Ti(PO4)F [C2/c], at 600 K | r2SCAN | a-axis lattice thermal conductivity of a single 100 nm grain 4.4 W m-1 K-1 | lattice thermal conductivity κL of an individual 100 nm crystallite along the b axis 1.8 W m-1 K-1 | lattice thermal conductivity κL of an individual 100 nm crystallite along the c axis 3.9 W m-1 K-1